| formula | symmetry | theory | calculated least direct gap slope with log volume [eV] | hydrostatic bulk modulus [GPa] | observed |
|---|---|---|---|---|---|
| cubic pyrochlore Bi2Ti2O7 | - | r2SCAN meta-GGA | 0.61 | 190 | - |
| 2H-MoS2 | - | r²SCAN+rVV10 | -0.43 | 34.9 | bulk modulus 53.4 GPa |
| Ba3PtSe2 | Immm, orthorhombic | r²SCAN+rVV10 | 0.67 | 40.9 | - |